Computed values

Q: What does r2SCAN+rVV10 with HSE06 band edges give for a Pb-for-Tl substitution in monoclinic Tl3BSe3 in P2_1/m (4f site at (0.27, 0.56, 0.67))?
A: The trap level Et − Ev (+/0) is 1.23 eV and the trap depth Ec − Et (+/0) is 0.01 eV.

Task: estimate the HSE06 hybrid DFT result for H at an interstitial site in monoclinic InSbS in C2/m.
Answer: trap level Et − Ev (+/−) 0.93 eV and trap depth Ec − Et (+/−) 0.48 eV

Task: estimate the HSE06 hybrid DFT result for Ba on Hf's site next to F on O's site in monoclinic HfO2 in P21/c (remark: the host may rearrange around Ba_Hf–F_O(+2); a lower state of Ba_Hf–F_O(+2) may be missing; the host may rearrange around Ba_Hf–F_O(+1)).
Answer: trap level Et − Ev (2+/+) 0.51 eV and trap depth Ec − Et (2+/+) 5.17 eV

Task: estimate the r2SCAN with HSE06 band edges result for a Mn-for-Zr substitution in reidite (ZrSiO4) in I4_1/a.
Answer: trap level Et − Ev (−/2−) 2.68 eV and trap depth Ec − Et (−/2−) 3.30 eV

Q: What does r2SCAN with HSE06 band edges give for a N interstitial in monoclinic Ca3AlN3 in P2_1/c (remark: further charges may be stable)?
A: The trap level Et − Ev (−/3−) is 2.94 eV and the trap depth Ec − Et (−/3−) is 0.70 eV.

Q: What does r2SCAN with HSE06 band edges give for N on Ge's site in Ge3Si13 in P1 (site 1a at 0 0 0)?
A: The trap level Et − Ev (+/0) is 0.08 eV, the trap depth Ec − Et (+/0) is 1.03 eV, the trap level Et − Ev (0/−) is 0.84 eV and the trap depth Ec − Et (0/−) is 0.26 eV.

Q: What does DD-RSH-CAM give for a F vacancy in rhombohedral AcScF6 in R-3?
A: The trap level Et − Ev (+/0) is 10.59 eV, the trap depth Ec − Et (+/0) is 2.83 eV, the trap level Et − Ev (0/−) is 11.63 eV and the trap depth Ec − Et (0/−) is 1.78 eV.

Task: estimate the PBE0 result for the Be-Be pair (Be_B–Be_B) in zinc-blende BN.
Answer: trap level Et − Ev (−/2−) 1.71 eV

Task: estimate the r2SCAN with HSE06 band edges result for a Ti interstitial in dolomite-type BaTi(BO3)2 (remark: further charges may be stable; The perfect crystal gains by a distortion that a defect or a carrier set off in another calculation, so it is probably unstable at 0 K, and these numbers are for the undistorted form).
Answer: trap level Et − Ev (4+/3+) 2.52 eV, trap depth Ec − Et (4+/3+) 1.72 eV and trap level Et − Ev (3+/2+) 3.59 eV

Q: What does r2SCAN with HSE06 band edges give for O on F's site in Ag2PO3F in C2/c (remark: further charges may be stable)?
A: The trap level Et − Ev (0/−) is 1.32 eV and the trap depth Ec − Et (0/−) is 1.35 eV.

Task: estimate the HSE06 hybrid DFT result for a Sb-for-Te substitution in monoclinic PtTeSe4 in C2/m.
Answer: trap level Et − Ev (+/0) 0.23 eV, trap depth Ec − Et (+/0) 0.19 eV, trap level Et − Ev (0/−) 0.37 eV and trap depth Ec − Et (0/−) 0.06 eV

Q: What does HSE06 hybrid DFT give for a N-for-O substitution in B8 BaO?
A: The trap level Et − Ev (0/−) is 2.12 eV and the trap depth Ec − Et (0/−) is 1.69 eV.

Q: What does DD-RSH-CAM give for H at an interstitial site in tetragonal Cd5OS4 in I-4m2?
A: The trap level Et − Ev (+/0) is 2.25 eV and the trap depth Ec − Et (+/0) is 0.02 eV.

Task: estimate the DD-RSH-CAM result for H at an interstitial site in tetragonal MgZrN2 in I4_1/amd.
Answer: trap level Et − Ev (+/0) 1.75 eV and trap depth Ec − Et (+/0) 0.00 eV

Q: What does HSE06 hybrid DFT give for a C-for-P substitution in monoclinic Be2Ge2As3P in C2?
A: The trap level Et − Ev (0/−) is 0.04 eV and the trap depth Ec − Et (0/−) is 1.29 eV.

Q: What does HSE06 hybrid DFT give for a N-for-O substitution in kyawthuite (BiSbO4) (8f lattice site located at 0.19, 0.46, 0.68)?
A: The trap level Et − Ev (+/0) is 1.23 eV, the trap depth Ec − Et (+/0) is 3.07 eV, the trap level Et − Ev (0/−) is 2.01 eV and the trap depth Ec − Et (0/−) is 2.28 eV.

Task: estimate the HSE06 hybrid DFT result for a Sr vacancy in rhombohedral Ba3SrZn2W2O12 in R3m.
Answer: trap level Et − Ev (2+/2−) 1.02 eV and trap depth Ec − Et (2+/2−) 3.46 eV

Task: estimate the HSE06 hybrid DFT result for O on P's site in CuPt-ordered In2AsP in R3m.
Answer: trap level Et − Ev (+/0) 0.83 eV and trap depth Ec − Et (+/0) 0.00 eV

Q: What does HSE06 hybrid DFT give for an O-for-As substitution in CaAl2Si2-type BaCd2As2?
A: The trap level Et − Ev (+/−) is 0.66 eV and the trap depth Ec − Et (+/−) is 0.33 eV.

Task: estimate the HSE06 hybrid DFT result for a Te-on-Ga antisite in orthorhombic Sc3GaTe6 in Cmc2_1.
Answer: trap level Et − Ev (0/−) 0.25 eV and trap depth Ec − Et (0/−) 0.80 eV

Q: What does HSE06 hybrid DFT give for a Mg-for-Al substitution in tetragonal Al2SbAs in I-42d?
A: The trap level Et − Ev (0/−) is 0.04 eV and the trap depth Ec − Et (0/−) is 1.79 eV.

Task: estimate the r2SCAN with HSE06 band edges result for a Sn-for-Sb substitution in monoclinic SrCuSbOSe2 in P2_1/m.
Answer: trap level Et − Ev (0/−) 0.06 eV and trap depth Ec − Et (0/−) 1.81 eV

Task: estimate the r2SCAN with HSE06 band edges result for Cu on Hg's site in Cu2HgSnS4 in I-42m.
Answer: trap level Et − Ev (0/−) 0.04 eV and trap depth Ec − Et (0/−) 0.65 eV

Q: What does r2SCAN+rVV10 with HSE06 band edges give for an I-for-Te substitution in monoclinic Y4GeTe4 in C2/m (crystallographic site 4i, (x, y, z) = (0.4, 0, 0.6))?
A: The trap level Et − Ev (+/0) is 0.17 eV and the trap depth Ec − Et (+/0) is 0.01 eV.